Calculations on carborundum (space group Imm2) (at 4 GPa) with r²SCAN yield a lowest optical phonon at the zone centre (negative if imaginary) of 323.6 cm⁻¹, a mean lattice thermal conductivity at 300 K of 298.1 W/(m K) and a mean lattice thermal conductivity at 300 K with a single isotope of each element of 325.0 W/(m K). Measurements on SiC (phase not stated) at ambient pressure find a thermal conductivity of 5 W/(cm K) (approximate). With EAM (force field), we obtain for Co4PtNi (space group P6/mmm) a lowest optical phonon at the zone centre (negative if imaginary) of -92.58 cm⁻¹. Calculations on Au4AgSn (space group Cmmm) with GGA-PBEsol yield a lowest optical phonon at the zone centre (negative if imaginary) of -31.06 cm⁻¹. With GGA-PBEsol, we obtain for SnGe2O6 (space group Ima2) a lowest optical phonon at the zone centre (negative if imaginary) of -88.75 cm⁻¹, a mean electronic relative permittivity of 3.502 and a long-wavelength refractive index (mean over directions) of 1.871. Calculations on YZn5Sb (space group P4/mmm) with SevenNet-0 (machine-learned potential) yield a lowest optical phonon at the zone centre (negative if imaginary) of -72.44 cm⁻¹. With GGA-PBEsol, we obtain for WCo2 (space group Fd-3m) a lowest optical phonon at the zone centre (negative if imaginary) of -78.59 cm⁻¹. Calculations on Mo3WO12 (space group Cm) (at 2 GPa) with r²SCAN yield a lowest optical phonon at the zone centre (negative if imaginary) of -82.77 cm⁻¹, a mean electronic relative permittivity of 5.232 and a long-wavelength refractive index (mean over directions) of 2.288. Calculations on HfSSe (space group P3m1) with PET-OMAD-S+D3(BJ) (machine-learned potential) yield a lowest optical phonon at the zone centre (negative if imaginary) of 21.29 cm⁻¹. With GGA-PBEsol, we obtain for CaS3 (space group Aea2) (-1.5% biaxial strain in the (001) plane) (remark: doubtful: two programs disagree under PBEsol) a lowest optical phonon at the zone centre (negative if imaginary) of 16.13 cm⁻¹. Calculations on Mg3CdO4 (space group C2/m) with r²SCAN yield a lowest optical phonon at the zone centre (negative if imaginary) of 147.6 cm⁻¹, a mean lattice thermal conductivity at 300 K of 7.793 W/(m K) and a mean lattice thermal conductivity at 300 K with a single isotope of each element of 7.994 W/(m K). With GGA-PBEsol, we obtain for Co2Ag3 (space group R-3m) a lowest optical phonon at the zone centre (negative if imaginary) of 51.84 cm⁻¹. Calculations on In3PAs2 (space group P6_3mc) with PET-MAD-S 1.6 (machine-learned potential) yield a lowest optical phonon at the zone centre (negative if imaginary) of 28.49 cm⁻¹, a mean lattice thermal conductivity at 300 K of 23.48 W/(m K), a lattice thermal conductivity across the c axis at 300 K of 24.48 W/(m K), a lattice thermal conductivity along the c axis at 300 K of 21.47 W/(m K) and a mean lattice thermal conductivity at 300 K with a single isotope of each element of 23.52 W/(m K). With r²SCAN, we obtain for Y2AlN3 (space group Immm) (+2.4% biaxial strain in the (010) plane) a lowest optical phonon at the zone centre (negative if imaginary) of -280.7 cm⁻¹, a mean electronic relative permittivity of 7.674 and a long-wavelength refractive index (mean over directions) of 2.770. Calculations on HgInI (space group F-43m) with GGA-PBEsol yield a lowest optical phonon at the zone centre (negative if imaginary) of 39.82 cm⁻¹, a mean electronic relative permittivity of 9.268, a long-wavelength refractive index (mean over directions) of 3.044 and a birefringence (extraordinary less ordinary index) of 0.000. Calculations on SrCd2TeO6 (space group R-3) with optPBE-vdW yield a lowest optical phonon at the zone centre (negative if imaginary) of 68.72 cm⁻¹. With SevenNet-0+D3(BJ) (machine-learned potential), we obtain for NaGaGe (space group P6_3/mmc) (remark: doubtful: it relaxed to a cell whose proportions differ from the given one's by over 8%) a lowest optical phonon at the zone centre (negative if imaginary) of -31.01 cm⁻¹. With PET-OMat-S (machine-learned potential), we obtain for Ir2CoCuAl4 (space group C222) a lowest optical phonon at the zone centre (negative if imaginary) of 95.12 cm⁻¹. Calculations on Hg5S4Te (space group P3m1) with Stillinger-Weber (force field) yield a lowest optical phonon at the zone centre (negative if imaginary) of 14.69 cm⁻¹. Calculations on CaPb2Te3 (space group Immm) with GGA-PBEsol yield a lowest optical phonon at the zone centre (negative if imaginary) of 38.28 cm⁻¹, a mean electronic relative permittivity of 16.70, a mean lattice thermal conductivity at 300 K of 1.959 W/(m K), a mean lattice thermal conductivity at 300 K with a single isotope of each element of 1.972 W/(m K) and a long-wavelength refractive index (mean over directions) of 4.086. With r²SCAN, we obtain for CsRbCa2Sb2 (space group P4mm) a lowest optical phonon at the zone centre (negative if imaginary) of 45.75 cm⁻¹, a mean electronic relative permittivity of 5.474, a long-wavelength refractive index (mean over directions) of 2.340 and a birefringence (extraordinary less ordinary index) of -0.139. Calculations on BaSrZn2Sn2 (space group P-3m1) with GGA-PBEsol yield a lowest optical phonon at the zone centre (negative if imaginary) of 53.15 cm⁻¹. Calculations on In2Ga2BAs5 (space group I-4m2) (+1.5% uniaxial strain along [110]) with r²SCAN yield a lowest optical phonon at the zone centre (negative if imaginary) of 46.40 cm⁻¹. With PET-OMAD-S+D3(BJ) (machine-learned potential), we obtain for H2InCl5 (space group P1) (on the lattice of H2GaCl5) a lowest optical phonon at the zone centre (negative if imaginary) of 39.08 cm⁻¹. Calculations on InGaSb2 (space group P-4m2) with r²SCAN yield a lowest optical phonon at the zone centre (negative if imaginary) of 38.44 cm⁻¹.